Calculated properties

| Crystal | Space group | Functional | Result |
|---|---|---|---|
| ZnLiHB$_{2}$O$_{5}$ | P1 | HSE06 | unit-cell volume 100.4 Å³; number of atoms in the cell 10 |
| ZnHgCd$_{2}$Se$_{4}$ | P3m1 | rMS-RPBEl | cell volume (8 atoms) 225.3 Å³; volume per atom 28.16 Å³ |